DFT results

1. MgBeSi2As4 (#121), temperature: 300, mass of: Be, mass: 28.0: Boltzmann equation in PET-MAD, on a structure that the potential relaxed and DFT didn't, with Be's mass set to 28 mean lattice thermal conductivity at 300 K by the Boltzmann equation in a learned potential, with one element's mass changed 38.79 W/(m K), lattice thermal conductivity in its best direction at 300 K by the Boltzmann equation in a learned potential, with one element's mass changed 41.06 W/(m K), lattice thermal conductivity in its worst direction at 300 K by the Boltzmann equation in a learned potential, with one element's mass changed 34.26 W/(m K), ratio of the best direction's lattice thermal conductivity to the worst's at 300 K by the Boltzmann equation in a learned potential, with one element's mass changed 1.20, mean lattice thermal conductivity with one isotope of each element at 300 K by the Boltzmann equation in a learned potential, with one element's mass changed 39.23 W/(m K), mean width of the phonons, as a share of their frequency, at 300 K by the Boltzmann equation in a learned potential, with one element's mass changed 0.45 %